{"compound": "CaSrH2Cl2", "space_group": "P4mm", "method": "r2SCAN shifted to the HSE06 gap", "zero-frequency electronic refractive index": 1.84, "ε∞": 3.40, "refractive index at 589 nm": 1.88, "zero-frequency electronic birefringence Δn(0)": 0.002, "589 nm birefringence": 0.000, "Abbe number": 34}
{"compound": "Ir6RuFe", "space_group": "Cmmm", "method": "r2SCAN+SOC", "remark": "not the ground state; doubtful: it includes the strain energy of another functional's geometry", "mixing enthalpy with respect to I4/mmm RuIr3 and I4/mmm FeIr3 [meV atom⁻¹]": 5.665}
{"compound": "Sn4S6SeTe", "space_group": "R3m", "method": "B1WC", "average volume per atom [Å3/atom]": 24}
{"compound": "bixbyite In2O3", "space_group": "Ia-3", "system": "Re substituting for In (site 1 of 2), 1 in 16", "method": "PBEsol", "remark": "doubtful: the moment doesn't fit the electron count, so bands are partly filled on this k-mesh", "total spin magnetic moment of the cell [Bohr magnetons]": 2.963, "maximum site-projected spin moment [Bohr magnetons]": 2.298}
{"compound": "Al3Cu2Ba", "space_group": "P6/mmm", "method": "r2SCAN", "ε2^inter(0.5 eV)": 23, "ε2^inter(0.75 eV)": 24, "ε2^inter(1 eV)": 31, "ε2^inter(1.25 eV)": 43, "ε2^inter(1.5 eV)": 34, "ε2^inter(2 eV)": 24}
{"compound": "TiAl2Mn5K3O16", "space_group": "P1", "method": "r2SCAN+rVV10", "formation energy with respect to competing phases [meV atom⁻¹]": 39}
{"compound": "CsCl-type ZnRh", "method": "r2SCAN", "phonon free energy Fph(50 K) [meV atom⁻¹]": 31, "phonon free energy Fph(100 K) [meV atom⁻¹]": 28, "phonon free energy Fph(200 K) [meV atom⁻¹]": 10, "phonon free energy Fph(298 K) [meV atom⁻¹]": -19, "phonon free energy Fph(600 K) [meV atom⁻¹]": -150, "phonon free energy Fph(1000 K) [meV atom⁻¹]": -384}
{"compound": "Ga3AgAs2Se2", "space_group": "P-4m2", "system": "temp. 300 K", "method": "r2SCAN", "phonon thermal conductivity [W m⁻¹ K⁻¹]": 2.3, "lattice thermal conductivity κ_pure of isotopically pure material [W m⁻¹ K⁻¹]": 2.3, "lattice thermal conductivity at a grain size of 100 nm [W m⁻¹ K⁻¹]": 1.8, "lattice thermal diffusivity αL [mm²/s]": 1.4, "isochoric heat capacity per unit volume [MJ/(m³ K)]": 1.64, "mode-heat-capacity-weighted average anharmonic linewidth as a percentage of frequency": 2.9}
{"compound": "(10-10) NbTaC surface", "space_group": "P3m1", "system": "top layer Nb, then C and, on the other side, top layer Ta, then C", "method": "r2SCAN", "average surface energy of the two slab faces [J/m^2]": 3.60, "average isotropic surface stress (positive = tensile) [N/m]": 2.3}
{"compound": "YKGeS4", "space_group": "P21", "system": "temp. 600 K", "method": "r2SCAN+rVV10", "force from third-order IFCs as % of that from second-order IFCs at classical thermal displacements": 26, "percentage share of four-phonon interactions in the scattering of heat-conducting phonons": 20, "100 × κC/(κP + κC)": 33}
{"compound": "ordered GaAs0.875P0.125", "space_group": "F-43m", "system": "point defect H(i), in the growth regime where the defect forms most readily", "method": "r2SCAN with HSE06 band edges", "formation energy for EF in the middle of the band gap [eV]": 1.98}
{"compound": "BiNa2Cs", "space_group": "Pmmn", "system": "external pressure of 1.5 GPa", "method": "PBEsol", "remark": "doubtful: the result may have an error that comes from the set-up or the analysis", "lowest zone-center optical phonon frequency (negative if imaginary) [cm-1]": 34.27}
{"compound": "BiHSe2O6", "space_group": "Cc", "system": "mobile holes (h⁺)", "method": "r2SCAN+SOC", "Seebeck coefficient S at T = 600 K and doping concentration 1e+18 cm⁻³ [μV/K]": 776, "Seebeck coefficient S at T = 600 K and doping concentration 1e+19 cm⁻³ [μV/K]": 578, "Seebeck coefficient S at T = 600 K and doping concentration 1e+20 cm⁻³ [μV/K]": 380, "Seebeck coefficient S at T = 600 K and doping concentration 1e+21 cm⁻³ [μV/K]": 183}
{"compound": "β-Mo2Bi2O9", "method": "r2SCAN+rVV10", "ΔHf [eV per atom]": -1.9}
{"compound": "WMoS2Te2", "space_group": "R3m", "system": "Bi substituting for S (next to 3 Mo), 1 in 8", "method": "mBEEF", "remark": "doubtful: the moment doesn't fit the electron count, so bands are partly filled on this k-mesh", "total spin magnetic moment of the cell [Bohr magnetons]": 0.778, "maximum site-projected spin moment [Bohr magnetons]": 0.146}
{"compound": "GaZn4Sc", "space_group": "P6/mmm", "method": "r2SCAN", "absorption cross section per particle volume (C_abs/V) for a small sphere immersed in water, 400 to 700 nm [μm²/μm³]": 14, "absorption cross section per particle volume (C_abs/V) for a small sphere immersed in water, 700 to 1350 nm [μm²/μm³]": 3.9}
{"compound": "GeTe", "space_group": "Cmcm", "method": "vdW-DF-C09", "remark": "doubtful: it relaxed to a cell whose proportions differ from the given one's by over 8%", "lowest zone-center optical phonon frequency (negative if imaginary) [cm-1]": 32.53}
{"compound": "MgCd4S4Se", "space_group": "R3m", "system": "+0.8% isotropic strain within the (11-20) plane", "method": "PBEsol", "lowest zone-center optical phonon frequency (negative if imaginary) [cm-1]": 28.60}
{"compound": "alpha-As2Te3", "space_group": "C2/m", "system": "point defect F(Te), Wyckoff 4i, x = 0.28, y = 0, z = 0.34, growth conditions giving the defect its lowest formation energy", "method": "r2SCAN+rVV10 with HSE06 band edges", "formation energy (charge -1, Fermi level at VBM) [eV]": 1.52}
{"compound": "BaLaNi2As2", "space_group": "P-3m1", "system": "(11-20) surface, 8.2 Å film", "method": "PBEsol", "vacuum work function [eV]": 3.4}
{"compound": "CdO", "space_group": "P63mc", "method": "r2SCAN", "Cd 4d electron count per atom (filled states)": 9.9, "VBM-referenced center of mass of the occupied Cd 4d partial DOS [eV]": -6.51, "O 2p electron count per atom (filled states)": 5.3, "VBM-referenced center of mass of the occupied O 2p partial DOS [eV]": -1.97}
{"compound": "InSc2Se", "space_group": "P63/mmc", "method": "r2SCAN", "bulk modulus B [GPa]": 74}
{"compound": "PtRuW2", "space_group": "P4/mmm", "method": "PBEsol", "remark": "doubtful", "DOS within ~0.2 eV of EF [states/eV per atom]": 0.475}
{"compound": "(001) Mn2Ca3Si3O12 surface", "space_group": "I41/a", "system": "top layer half a layer of CaSi, then O, from the bulk band edges", "method": "r2SCAN+U", "surface electron affinity χ [eV]": 4.6}
{"compound": "GaLiNa2P2", "space_group": "Cmce", "method": "HSE06", "calculated minimum direct band gap [eV]": 2.22, "calculated band gap in the presence of spin-orbit coupling [eV]": 2.21}
{"compound": "MgB2C2", "space_group": "Pnnm", "method": "RPA@r2SCAN", "ΔHf [eV per atom]": -0.2}
{"compound": "Pd5RuSc6", "space_group": "Cmmm", "method": "r2SCAN", "reflectivity at 450 nm [%]": 34, "reflectivity at 550 nm [%]": 40, "reflectivity at 633 nm [%]": 49, "reflectivity at 650 nm [%]": 51}
{"compound": "SrLi2SbH", "space_group": "Cmcm", "method": "r2SCAN", "c-axis hole mass mh,c [m_0]": 0.20, "hole mass along the a-axis [m_0]": 0.30, "b-axis hole effective mass [m_0]": 5.4}
{"compound": "BeCu2GeS4", "space_group": "I-42m", "method": "r2SCAN+SOC", "remark": "The undoped crystal's own electrons and holes change the coefficient by 10 μV/K or more up to 10¹⁸ per cm³ at 600 K and up to 10¹⁹ at 900 K, and the second set's often at heavier doping and lower temperature too. Those values, of which some even have their sign reversed, hang on the gap, and on giving electrons and holes the same relaxation time. r2SCAN usually makes a gap too narrow. HSE06 gives these bands a gap of 1.53 eV", "intrinsic a-axis thermopower at 600 K [μV/K]": -285, "intrinsic a-axis thermopower at 900 K [μV/K]": -220, "Sc (undoped, 600 K) [μV/K]": 260, "Sc (undoped, 900 K) [μV/K]": 244}
{"compound": "P6/mmm YSi2(10-10)/P63/mmc BN(0001)", "method": "r2SCAN+rVV10", "remark": "this method failed a lab check: work of separation", "interfacial work of separation [J/m^2]": 0.314}
{"compound": "FeBiSbO6", "space_group": "P312", "method": "r2SCAN+U", "Bi 6s electron count per atom (filled states)": 1.6, "occupied Bi 6s band centre relative to EF [eV]": -8.55, "Bi 6p electron count per atom (filled states)": 1.2, "occupied Bi 6p band centre relative to EF [eV]": -4.49, "Fe 3d electron count per atom (filled states)": 5.6, "occupied Fe 3d band centre relative to EF [eV]": -5.91}
{"compound": "(110) Mg4B6O12S surface", "space_group": "I-43m", "method": "r2SCAN", "surface IP [eV]": 6.5}